Simulation summary

- NiTa2Se6 (C2/m): r2SCAN+D3(BJ) volume of the conventional unit cell (18 atoms) 390.9 Å³
- Ni3ZnNb2O9 (P3c1): PBE+U volume of the unit cell (30 atoms) 333.3 Å³
- W2MoS6 (P3m1): rVV10 cell volume 166.9 Å³, number of formula units Z 1
- CsSbSe2 (P-3m1): r2SCAN unit cell volume (24 atoms) 1094 Å³, volume per atom 45.58 Å³
- ordered In2S2.5Se0.5 (C2): SevenNet-0+D3(BJ) (machine-learned potential) unit cell volume (20 atoms) 454.9 Å³
- wurtzite InSb (P63mc): PET-OMat-S+D3(BJ) (machine-learned potential) volume of the unit cell (4 atoms) 140.5 Å³
- ScBiMn2O6 (R3): PBE+U cell volume V (hexagonal axes) 365.1 Å³, number of atoms in the cell 30
- ScGe2SbTe5 (P3m1): rev-vdW-DF2 conventional cell volume (9 atoms) 262.4 Å³
- LaSc7 (P-6m2): PET-OMat-S (machine-learned potential) unit-cell volume (Z = 1) 208.8 Å³
- Zr4Ti2O3 (C2/m): r2SCAN unit cell volume 267.1 Å³, number of formula units Z 2
- BaAl(BO3)F2 (P63/m): r2SCAN conventional cell volume 193.8 Å³, number of formula units Z 2
- BiSc6S4 (Cmcm): r2SCAN cell volume V 866.4 Å³, number of formula units Z 4
- GeO2 (I41/amd): MACE-MPA-0 (machine-learned potential) unit cell volume (12 atoms) 130.1 Å³, volume per atom 10.84 Å³
- YHfFe2CGe2 (Cm): PBEsol volume of the conventional unit cell 203.9 Å³, number of atoms in the cell 14
- K2MnI5 (I4mm): r2SCAN conventional cell volume 698.0 Å³, number of formula units Z 2
- ordered Ge0.75Sn0.25Se0.25Te0.75 (R3m): LDA cell volume (hexagonal axes) 627.2 Å³, number of atoms in the cell 24
- Mg2SnCdO4 (P4/mmm): MACE-MPA-0 (machine-learned potential) unit cell volume 103.1 Å³, number of formula units Z 1, volume per atom 12.89 Å³
- TlAuI6 (C2/m): PET-MAD-S 1.6 (machine-learned potential) conventional cell volume 660.6 Å³, number of formula units Z 2, volume per atom 41.29 Å³
- K3CrF6 (P21/c): r2SCAN+U unit cell volume (Z = 2) 324.2 Å³
- CaAg6O8 (Fm-3m): r2SCAN cell volume V (Z = 4) 973.8 Å³
- Sc4Rh3Ga (P4/mmm): r2SCAN unit cell volume (Z = 1) 136.7 Å³, volume per atom 17.09 Å³
- TaC (P63/mmc): SCAN conventional cell volume 51.55 Å³, number of formula units Z 2, volume per atom 12.89 Å³
- CdZnSn2O6 (R3): PBE unit cell volume (hexagonal axes) 380.4 Å³, number of formula units Z 3, volume per atom 12.68 Å³
- CaCN2 (P63/mmc): AM05 volume of the conventional unit cell (8 atoms) 116.7 Å³
- Pd6SbTe2 (I4mm): r2SCAN+rVV10 cell volume V (18 atoms) 339.0 Å³
- Co2B (Fddd): r2SCAN unit cell volume (Z = 16) 412.7 Å³, volume per atom 8.598 Å³
- LiAlC2O6 (R-3): BLYP cell volume (hexagonal axes, 30 atoms) 278.7 Å³
- LuThGe2 (Cmcm): r2SCAN volume of the conventional unit cell 398.7 Å³, number of formula units Z 4
- BaPtGaSn2 (I4mm): MS-B86bl unit cell volume (10 atoms) 252.1 Å³, volume per atom 25.21 Å³
- face-centered tetragonal In: PBEsol cell volume V (2 atoms) 51.08 Å³
- ScBiRu2O6 (C2/m): PBEsol unit-cell volume (20 atoms) 230.4 Å³
- ordered Ta1.5Nb2.5N3 (Amm2): r2SCAN unit cell volume (28 atoms) 331.6 Å³